Calculated properties

crystal	theory	result
trigonal Co2AlSi2(11-20)/rock-salt MgO(100), coincidence cell 2	r2SCAN+rVV10	shortest nearest-neighbour distance across the interface 1.84 Å; interface dipole Δ 1.49 eV
hcp Er(0001)/anti-Ruddlesden-Popper Ca4P2O(001)	r2SCAN+rVV10	shortest nearest-neighbour distance across the interface 2.95 Å; interface dipole Δ 1.50 eV
MAX-phase Ti2AlN(0001)/rhombohedral TlBiTe2(0001)	r2SCAN+rVV10	shortest nearest-neighbour distance across the interface 2.71 Å; interface dipole Δ 1.17 eV
tetragonal VNi3(101)/orthorhombic CuSbS2(001)	r2SCAN+rVV10	shortest nearest-neighbour distance across the interface 2.13 Å; interface dipole Δ -1.05 eV
Pm-3m YMg(100) on Fm-3m SrS(100)	r2SCAN+rVV10	shortest nearest-neighbour distance across the interface 2.81 Å; interface dipole Δ 1.12 eV
tetragonal V5Si3(110)/orthorhombic BaTiO3(010)	r2SCAN+rVV10	shortest nearest-neighbour distance across the interface 1.77 Å; interface dipole Δ 0.39 eV
orthorhombic Cu2SnTe3(121)/monoclinic Ta2O5(100)	r2SCAN+rVV10	shortest nearest-neighbour distance across the interface 2.19 Å; interface dipole Δ 0.26 eV
bcc Nb(110)/orthorhombic SnS(100)	r2SCAN+rVV10	shortest nearest-neighbour distance across the interface 2.40 Å; interface dipole Δ 0.466 eV
hexagonal WN(10-12)/cubic AlAs(100)	r2SCAN+rVV10	shortest nearest-neighbour distance across the interface 2.52 Å; interface dipole Δ -1.40 eV
I41/amd Sn(101) on P-3m1 La2O3(0001)	r2SCAN+rVV10	shortest nearest-neighbour distance across the interface 2.25 Å; interface dipole Δ 1.10 eV
hexagonal VB2(10-11)/TiSi2-type RuAl2(001)	r2SCAN+rVV10	shortest nearest-neighbour distance across the interface 2.10 Å; interface dipole Δ 0.39 eV
1T-PdTe2(0001)/rock-salt MgO(100)	r2SCAN+rVV10	shortest nearest-neighbour distance across the interface 3.22 Å; interface dipole Δ 0.650 eV
cubic LuRh2(100)/tetragonal Cu2WS4(001)	r2SCAN+rVV10	shortest nearest-neighbour distance across the interface 2.31 Å; interface dipole Δ -0.240 eV
tetragonal NbP(001)/triclinic HfZrO4(001) [baddeleyite (001)]	r2SCAN+rVV10	shortest nearest-neighbour distance across the interface 2.08 Å
Fm-3m ScS(100) on Fddd RuAl2(101)	r2SCAN+rVV10	shortest nearest-neighbour distance across the interface 2.74 Å; interface dipole Δ -1.96 eV
cubic Mo3Ga(100)/monoclinic Bi2Se3O10(100)	r2SCAN+rVV10	shortest nearest-neighbour distance across the interface 1.82 Å; interface dipole Δ -1.85 eV
cubic MgAl2O4(100)/cubic SrTiO3(100), coincidence cell 2	r2SCAN+rVV10	shortest nearest-neighbour distance across the interface 1.87 Å
cubic DyH2(111)/tetragonal Zr3GeO8(101)	r2SCAN+rVV10	shortest nearest-neighbour distance across the interface 2.05 Å; interface dipole Δ 0.62 eV
Fm-3m Au(110) on P42/mnm Bi2MgO6(110)	r2SCAN+rVV10	shortest nearest-neighbour distance across the interface 2.12 Å; interface dipole Δ -1.81 eV
tetragonal Ta4N5(001)/cubic CdTe(110)	r2SCAN+rVV10	shortest nearest-neighbour distance across the interface 2.85 Å; interface dipole Δ -1.67 eV
cubic LaPb3(100)/trigonal BaSb2O6(10-12)	r2SCAN+rVV10	shortest nearest-neighbour distance across the interface 2.16 Å; interface dipole Δ -0.63 eV
P6/mmm YSi2(10-11) on 4H SiC(11-20)	r2SCAN+rVV10	shortest nearest-neighbour distance across the interface 1.89 Å; interface dipole Δ -0.82 eV
Fm-3m ThSe(100) on P63/m Si3N4(10-10)	r2SCAN+rVV10	shortest nearest-neighbour distance across the interface 2.25 Å; interface dipole Δ -2.10 eV
hexagonal WC(10-10)/cubic Sc4C3(110)	r2SCAN+rVV10	shortest nearest-neighbour distance across the interface 1.54 Å; interface dipole Δ 2.62 eV
hexagonal Nb4AlC3(0001)/tetragonal PbTiO3(100)	r2SCAN+rVV10	shortest nearest-neighbour distance across the interface 2.09 Å; interface dipole Δ 1.02 eV
tetragonal BiOCl(001)/cubic MgRh2O4(100)	r2SCAN+rVV10	shortest nearest-neighbour distance across the interface 2.18 Å
bcc V(100)/tetragonal Sr4As2O(001)	r2SCAN+rVV10	shortest nearest-neighbour distance across the interface 2.64 Å; interface dipole Δ 1.74 eV
hexagonal Nd(0001)/rhombohedral NdAlO3(0001)	r2SCAN+rVV10	shortest nearest-neighbour distance across the interface 2.30 Å; interface dipole Δ 0.21 eV
hexagonal WC(10-10)/tetragonal Cu2HgSiTe4(001)	r2SCAN+rVV10	shortest nearest-neighbour distance across the interface 2.09 Å; interface dipole Δ 0.838 eV
P-4m2 InGaAs2(001) [zincblende (100)] on F-43m CuI(100), fit 2	r2SCAN+rVV10	smallest atom-to-atom distance between the two slabs 2.31 Å
SiO2(110) (I-42d)/cubic CdF2(111)	r2SCAN+rVV10	shortest nearest-neighbour distance across the interface 1.63 Å
P4/mmm BaNb7O9(001) on Pa-3 PtP2(100)	r2SCAN+rVV10	shortest nearest-neighbour distance across the interface 2.63 Å; interface dipole Δ -2.56 eV